First-principles data

[r2SCAN+rVV10] Pb2EuI6 in P-31m: volume of the unit cell (Z = 1) = 385.0 Å³
[r2SCAN] FeNi3Ge4 (iron nickel germanide) in Pm: volume of the unit cell (8 atoms) = 106.9 Å³, volume per atom = 13.36 Å³
[PBE] cubic strontium zirconate in Pm-3m: volume of the unit cell (5 atoms) = 72.29 Å³, volume per atom = 14.46 Å³
[r2SCAN] Cs2ThCl6 (cesium thorium chloride) in Fm-3m: volume of the unit cell = 1271 Å³, number of formula units Z = 4
[MACE-MPA-0 (machine-learned potential)] Y4Ta3NbO16 (yttrium tantalum niobium oxide) in C2: volume of the unit cell = 610.6 Å³, number of formula units Z = 2
[PBE] Sr2RuZrO6 in I4/m: volume of the unit cell = 265.8 Å³, number of formula units Z = 2
[r2SCAN+rVV10] Na3VOS3 in Cmc2_1: volume of the unit cell = 659.2 Å³, number of formula units Z = 4, volume per atom = 20.60 Å³
[PBE] Ti3VWSi3 in P6322: volume of the unit cell (Z = 2) = 238.0 Å³, volume per atom = 14.88 Å³
[PBEsol] W-Ta compound WTa in Cmmm: volume of the unit cell = 66.08 Å³, number of atoms in the cell = 4
[GFN1-xTB (tight binding)] PbSi9 (lead silicide) in Imm2: volume of the unit cell = 470.7 Å³, number of formula units Z = 2
[r2SCAN] BaPt2AsSb in P2_1/m: volume of the unit cell = 227.4 Å³, number of formula units Z = 2, volume per atom = 22.74 Å³
[r2SCAN] Zr-Pt compound ZrPt8 in I4/mmm: volume of the unit cell = 283.0 Å³, number of formula units Z = 2